Computed values

| Crystal | Space group | Method | Remark | Result |
|---|---|---|---|---|
| C4F6 | R-3m | rVV10 | doubtful: two programs disagree under rVV10 | volume of the conventional unit cell (hexagonal axes) 399.2 Å³; number of atoms in the cell 30; volume per atom 13.31 Å³ |
| CsCl-type ZrRu | - | vdW-DF-cx | - | volume of the unit cell 33.94 Å³; number of atoms in the cell 2 |
| BaSrNb2O6 | Fm-3m | DFT-PBEsol | - | unit cell volume 529.7 Å³; number of atoms in the cell 40 |
| MgMnAu5Zn3 | P6_3mc | DFT (r2SCAN) | - | unit cell volume (Z = 2) 335.2 Å³ |
| CsLiTiF6 | P312 | DFT (r2SCAN) | - | volume of the unit cell (Z = 1) 154.9 Å³ |
| Sc4Zr3TiCo8 | Pm-3m | DFT-PBEsol | - | unit cell volume 234.0 Å³; number of formula units Z 1 |
| OsRu8As6 | R-3 | SevenNet-0 (machine-learned potential) | - | unit cell volume (hexagonal axes) 709.7 Å³; number of atoms in the cell 45 |
| LaTeBr | Pnma | DFT (r2SCAN) | - | unit-cell volume 369.5 Å³; number of formula units Z 4 |
| Ta2Nb4CN2 | C2 | DFT-PBEsol | - | unit cell volume 239.5 Å³; number of atoms in the cell 18 |
| InGaZnO4 | R3m | GAM | - | unit-cell volume (hexagonal axes, 21 atoms) 261.1 Å³ |
| Al6N2As3Sb | P3m1 | PET-MAD-S 1.6 (machine-learned potential) | - | volume of the unit cell 230.2 Å³; number of atoms in the cell 12 |
| PdHf2O6 | R-3m | DFT (r2SCAN) | - | unit cell volume (hexagonal axes) 353.4 Å³; number of formula units Z 3; volume per atom 13.09 Å³ |